Compound; Symmetry; Method; Remark; Result
AgSn2TeS3; R-3m, #166; r2SCAN+SOC; The undoped crystal's own electrons and holes change the coefficient by 10 μV/K or more up to 10¹⁹ per cm³ at 300 K, up to 10²⁰ at 600 K and up to 10²¹ at 900 K, and the second set's often at heavier doping and lower temperature too. Those values, of which some even have their sign reversed, hang on the gap, and on giving electrons and holes the same relaxation time. r2SCAN usually makes a gap too narrow. HSE06 gives these bands a gap of 0.49 eV; "thermoelectric power of the undoped crystal at room temperature with density-of-states scattering -180 μV K⁻¹; thermoelectric power of the undoped crystal at 600 K with density-of-states scattering -116 μV K⁻¹; thermoelectric power of the undoped crystal at 900 K with density-of-states scattering -96 μV K⁻¹"
HfCuSiAs; P4/nmm, #129; r2SCAN+SOC; The undoped crystal's own electrons and holes change the coefficient by 10 μV/K or more up to 10²¹ per cm³ at 300 K, up to 10²¹ at 600 K and up to 10²¹ at 900 K, and the second set's often at heavier doping and lower temperature too. Those values, of which some even have their sign reversed, hang on the overlap, and on giving electrons and holes the same relaxation time. r2SCAN can close a real gap; "thermoelectric power of the undoped crystal at room temperature with density-of-states scattering 3 μV K⁻¹; thermoelectric power of the undoped crystal at 600 K with density-of-states scattering 3 μV K⁻¹; thermoelectric power of the undoped crystal at 900 K with density-of-states scattering 3 μV K⁻¹"
BiSiTe3; R-3, #148; r2SCAN+SOC; The undoped crystal's own electrons and holes change the coefficient by 10 μV/K or more up to 10¹⁹ per cm³ at 600 K and up to 10¹⁹ at 900 K, and the second set's often at heavier doping and lower temperature too. Those values, of which some even have their sign reversed, hang on the gap, and on giving electrons and holes the same relaxation time. r2SCAN usually makes a gap too narrow. HSE06 gives these bands a gap of 0.39 eV; "thermoelectric power of the undoped crystal at room temperature with density-of-states scattering -380 μV K⁻¹; thermoelectric power of the undoped crystal at 600 K with density-of-states scattering -214 μV K⁻¹; thermoelectric power of the undoped crystal at 900 K with density-of-states scattering -136 μV K⁻¹"
Si2BP; I-42d, #122; r2SCAN+SOC; The undoped crystal's own electrons and holes change the coefficient by 10 μV/K or more up to 10¹⁸ per cm³ at 600 K and up to 10¹⁹ at 900 K, and the second set's often at heavier doping and lower temperature too. Those values hang on the gap, and on giving electrons and holes the same relaxation time. r2SCAN usually makes a gap too narrow. HSE06 gives these bands a gap of 0.93 eV; "thermoelectric power of the undoped crystal at room temperature with density-of-states scattering -267 μV K⁻¹; thermoelectric power of the undoped crystal at 600 K with density-of-states scattering -154 μV K⁻¹; thermoelectric power of the undoped crystal at 900 K with density-of-states scattering -113 μV K⁻¹"
titanium niobium oxide (TiNb3O6); R-3, #148; HSE06+SOC; -; thermoelectric power of the undoped crystal at 900 K with density-of-states scattering 311 μV K⁻¹
Pr-Au-Sn compound PrAuSn; P63mc, #186; hybrid DFT (HSE06); -; "thermoelectric power of the undoped crystal at room temperature with density-of-states scattering 116 μV K⁻¹; thermoelectric power of the undoped crystal at 600 K with density-of-states scattering 69 μV K⁻¹; thermoelectric power of the undoped crystal at 900 K with density-of-states scattering 50 μV K⁻¹"
SrYCuTe2S; Cmcm; HSE06+SOC; -; "thermoelectric power of the undoped crystal at 600 K with density-of-states scattering -273 μV K⁻¹; thermoelectric power of the undoped crystal at 900 K with density-of-states scattering -276 μV K⁻¹"
ordered Cd0.5Zn0.5Se; Pmn21, #31; r2SCAN+SOC; -; thermoelectric power of the undoped crystal at 900 K with density-of-states scattering -727 μV K⁻¹
AgScCr2O8·2H2O; P-1, #2; r2SCAN+SOC; "The undoped crystal's own electrons and holes change the coefficient by 10 μV/K or more up to 10¹⁸ per cm³ at 900 K, and the second set's often at heavier doping and lower temperature too. Those values hang on the gap, and on giving electrons and holes the same relaxation time. r2SCAN usually makes a gap too narrow. HSE06 gives these bands a gap of 2.81 eV; The holes are so heavy that they may hop rather than move in bands, which the calculation assumes"; thermoelectric power of the undoped crystal at 900 K with density-of-states scattering -636 μV K⁻¹
chalcopyrite ZnSiSb2; -; r2SCAN+SOC; The undoped crystal's own electrons and holes change the coefficient by 10 μV/K or more up to 10¹⁹ per cm³ at 900 K, and the second set's often at heavier doping and lower temperature too. Those values hang on the gap, and on giving electrons and holes the same relaxation time. r2SCAN usually makes a gap too narrow. HSE06 gives these bands a gap of 1.02 eV; "thermoelectric power of the undoped crystal at 600 K with density-of-states scattering 337 μV K⁻¹; thermoelectric power of the undoped crystal at 900 K with density-of-states scattering 241 μV K⁻¹"
Sr2SnSbP; P21/m, #11; r2SCAN+SOC; The undoped crystal's own electrons and holes change the coefficient by 10 μV/K or more up to 10¹⁸ per cm³ at 600 K and up to 10¹⁹ at 900 K, and the second set's often at heavier doping and lower temperature too. Those values, of which some even have their sign reversed, hang on the gap, and on giving electrons and holes the same relaxation time. r2SCAN usually makes a gap too narrow. HSE06 gives these bands a gap of 0.83 eV; "thermoelectric power of the undoped crystal at 600 K with density-of-states scattering -545 μV K⁻¹; thermoelectric power of the undoped crystal at 900 K with density-of-states scattering -369 μV K⁻¹"
copper oxide (Cu2O); Imma, #74; HSE06+SOC; -; "thermoelectric power of the undoped crystal at 600 K with density-of-states scattering -637 μV K⁻¹; thermoelectric power of the undoped crystal at 900 K with density-of-states scattering -412 μV K⁻¹"